Calculations on cubic palladium diselenide (PdSe2) (Pa-3) with r²SCAN+D3(BJ) yield a unit cell volume (Z = 4) of 238.2 Å³.

With r²SCAN, we obtain for NaLi5S6 (R32) a unit-cell volume (hexagonal axes) of 644.2 Å³ and a number of atoms in the cell of 36.

Calculations on triclinic Na2LiP3O9·4H2O (P-1) with r²SCAN yield a unit-cell volume (Z = 2) of 569.2 Å³ and a volume per atom of 10.54 Å³.

Calculations on rhombohedral CdAt2 (R-3m) with r²SCAN+D3(BJ) yield a volume of the unit cell (hexagonal axes) of 352.2 Å³ and a number of atoms in the cell of 9.

With revPBE, we obtain for chalcopyrite-type zinc silicon phosphide a unit cell volume of 315.0 Å³ and a number of formula units Z of 4.

With HSE, we obtain for cubic perovskite BTO a unit-cell volume (Z = 1) of 62.90 Å³ and a volume per atom of 12.58 Å³.

Calculations on monoclinic HfCa4As4 (Cm) with r²SCAN yield a unit cell volume (Z = 4) of 940.7 Å³.

With GGA-PBEsol, we obtain for tetragonal TlAgI2 (I4/mcm) a volume of the unit cell (16 atoms) of 509.8 Å³ and a volume per atom of 31.86 Å³.

With r²SCAN, we obtain for AgZn2AlTe4 (I-42m) a unit cell volume of 474.1 Å³ and a number of formula units Z of 2.

Calculations on orthorhombic Al2BaS2Se2 (Cccm) with PET-OMat-S+D3(BJ) (machine-learned potential) yield a unit cell volume of 752.4 Å³ and a number of formula units Z of 4.

With r²SCAN, we obtain for cubic CrLaCl6 (Fm-3m) a volume of the conventional unit cell of 1073 Å³, a number of atoms in the cell of 32 and a volume per atom of 33.52 Å³.

Calculations on trigonal Sn2CaSe3 (P-3m1) with SevenNet-0 (machine-learned potential) yield a conventional cell volume of 165.6 Å³, a number of atoms in the cell of 6 and a volume per atom of 27.60 Å³.

Calculations on monoclinic Pb5SrS6 (C2/m) with optPBE-vdW yield a volume of the conventional unit cell of 661.2 Å³, a number of atoms in the cell of 24 and a volume per atom of 27.55 Å³.

Calculations on orthorhombic HgNaF3 (Pnma) with rev-vdW-DF2 yield a volume of the unit cell (20 atoms) of 304.0 Å³.

With BLYP, we obtain for B2 RuHf a volume of the unit cell of 35.52 Å³ and a number of atoms in the cell of 2.

Calculations on monoclinic Pb2C2O4Br2 (C2/m) with r²SCAN yield a conventional cell volume of 358.6 Å³, a number of atoms in the cell of 20 and a volume per atom of 17.93 Å³.

With r²SCAN+rVV10, we obtain for tetragonal GaMg2AgS4 (I-42m) a cell volume (16 atoms) of 349.9 Å³.

With r²SCAN, we obtain for cubic calcium hydride fluoride (CaHF) (F-43m) a volume of the unit cell (12 atoms) of 159.6 Å³ and a volume per atom of 13.30 Å³.

Calculations on trigonal GeSSe (P3m1) with PBE+D3(BJ) yield a volume of the unit cell (3 atoms) of 62.25 Å³ and a volume per atom of 20.75 Å³.

Calculations on tetragonal InYN2 (P4/mmm) with RPBE yield a unit-cell volume of 57.96 Å³ and a number of atoms in the cell of 4.

With r²SCAN, we obtain for Nb5Ni2 (I4/mmm) a unit cell volume (Z = 2) of 222.9 Å³ and a volume per atom of 15.92 Å³.

Calculations on tetragonal Zr4Sb2H (I4mm) with r²SCAN yield a unit cell volume (14 atoms) of 275.0 Å³ and a volume per atom of 19.64 Å³.

Calculations on rhombohedral CoFeSi4 (R-3m) with GGA-PBE yield a unit cell volume (hexagonal axes, 18 atoms) of 232.8 Å³.

With r²SCAN+rVV10, we obtain for monoclinic ScMgCsSe2S (P21/m) a unit cell volume of 342.5 Å³, a number of formula units Z of 2 and a volume per atom of 28.54 Å³.

Calculations on monoclinic IrInFeS5 (C2/m) with r²SCAN+rVV10 yield a cell volume of 2204 Å³ and a number of atoms in the cell of 128.

Calculations on hexagonal SnGe (P63mc) with PET-OMAD-S (machine-learned potential) yield a volume of the conventional unit cell (4 atoms) of 114.0 Å³.

With r²SCAN+U, we obtain for monoclinic Cr5Mn2O12 (Cc) a unit cell volume of 753.2 Å³ and a number of formula units Z of 4.

With r²SCAN, we obtain for HfGeF6 (Fm-3m) a unit cell volume (32 atoms) of 609.9 Å³ and a volume per atom of 19.06 Å³.

With r²SCAN, we obtain for rhombohedral SnSr4O6 (R-3c) a unit cell volume (hexagonal axes) of 1021 Å³ and a number of formula units Z of 6.

With r²SCAN+rVV10, we obtain for W4Se5STe2 (Cm) a unit cell volume of 521.2 Å³ and a number of formula units Z of 2.

Calculations on orthorhombic Pt6GeSi2 (Cmcm) with GGA-PBEsol yield a volume of the unit cell (Z = 4) of 564.3 Å³.

With GGA-PBEsol, we obtain for hexagonal CuAgBa2Sb2 (P-6m2) a conventional cell volume (Z = 1) of 175.8 Å³.